Bi2O2Se [I4/mmm] / optB86b-vdW / net magnetic moment 0.00 μB/formula unit
tetragonal BeFe₂Si [P4/mmm, No. 123] / GGA-PBEsol (remark: other calculations of this phase find no net moment) / magnetic moment 1.16 μB/formula unit
FeCo4Ga [C2/m] / r²SCAN / net magnetic moment 9.52 μB per formula unit
calcite-type vanadium borate / rVV10 / total magnetic moment 2.0 μB per formula unit
Ge2C [C222] / r²SCAN / net magnetic moment 0.00 μB per formula unit
tetragonal LiLaTiO₄ [P4/nmm, No. 129] / r²SCAN / total magnetic moment 0.00 μB/formula unit
Zr4FeCo3 [I4/mmm] / r²SCAN / magnetic moment 3.23 μB per formula unit
orthorhombic CsScF₄ [Pmmn, No. 59] / r²SCAN / total magnetic moment 0.00 μB per formula unit
cubic SrCr₂O₄ [Fd3̄m, No. 227] / GGA-PBE / total magnetization per formula unit 6.00 μ_B
LaTi6Rh3 [Cmcm] / r²SCAN / total magnetic moment 0.00 μB/formula unit
tetragonal CsHg₂AlF₆ [P4₂/mmc, No. 131] / r²SCAN / total spin moment per formula unit 0.00 μB
W4TeS7 [R3m] / r2SCAN+D4 / net magnetic moment 0.00 μB per formula unit
orthorhombic MgRhSn₂ [Cmcm, No. 63] / r²SCAN / magnetic moment 0.00 μB/formula unit
orthorhombic Rb₂MnBr₄ [Fmmm, No. 69] / r²SCAN / magnetic moment 0.00 μB/formula unit
rhombohedral Sc₁₆O₁₅ [R3̄m, No. 166] / r²SCAN / total magnetic moment 0.00 μB/formula unit
tetragonal ditantalum silicide [I4/mcm, No. 140] / r²SCAN / total spin moment 0.00 μB/formula unit
tetragonal Ta₃Ni [P4₂/n, No. 86] / r²SCAN / magnetic moment per formula unit 0.00 μB
monoclinic Sr₃YAlNb₄SiO₁₄ [P2₁, No. 4] / SCAN / magnetic moment 0.00 μB/formula unit
orthorhombic HB₃O₅ [Pca2₁, No. 29] / r²SCAN / net magnetic moment 0.00 μB per formula unit
orthorhombic MnFeIrO₄ [Imma, No. 74] / r²SCAN / net moment per formula unit 0.00 μB
hexagonal RaBa₂Cl₆ [P6̄, No. 174] / r2SCAN0 / total magnetic moment 0.00 μB/formula unit
tetragonal LiAuCl₂ [P4₂/mcm, No. 132] / rev-vdW-DF2 / total magnetic moment 0.00 μB per formula unit
Ge8Te7S [R3m] / r2SCAN+rVV10 / net magnetic moment 0.00 μB per formula unit
rhombohedral Zr₂IBr₃ [R3, No. 146] / r2SCAN+rVV10 (remark: the magnetic order is undecided) / total magnetization per formula unit 0.67 μ_B